First-principles data

formula  space group  system  functional  thermoelectric power from the band structure alone for 10¹⁹ electrons/cm³ at 600 K [uV/K]  conductivity effective mass m*c for 10¹⁹ cm⁻³ n-type doping at 600 K [m_0]  Nv*K* (n-type, 10¹⁹ cm⁻³, 600 K)  maximum n-type power factor at 600 K (τ = 10 fs) [μW/(cm K²)]  maximum n-type power factor along the best axis at 600 K (τ = 10 fs) [μW/(cm K²)]  n-type power factor anisotropy at 600 K (best-axis peak over worst-axis value at the same doping)
Th₂Se₅  Pbcn, no. 60  temperature: 600, bands: hse06, doping: 19  Boltzmann transport at a constant relaxation time (r2SCAN's bands fitted to HSE06's, with spin-orbit coupling)  -468  0.22  26.1  131.9  201.0  366.9